{"compound": "monoclinic tripotassium sodium diselenate", "method": "DFT (r2SCAN)", "elastic constant (C46) [GPa]": 0.3}